Simulation summary

formula & space group & case & functional & electrical resistivity due to phonon scattering at 77 K in the Ziman approximation, using r2SCAN with any correction for spin-orbit interaction [uOhm cm] \\
\hline
FeB-type HfB & Pnma & spin-orbit: if heavy & the Boltzmann equation for a metal (r2SCAN, scaled by Ziman's formula, with PBEsol's spin-orbit correction) & 2.19 \\
monoclinic Pt$_{2}$PdSi & C2/m, no. 12 & spin-orbit: if heavy & the Boltzmann equation for a metal (r2SCAN, scaled by Ziman's formula, with PBEsol's spin-orbit correction) & 6.26 \\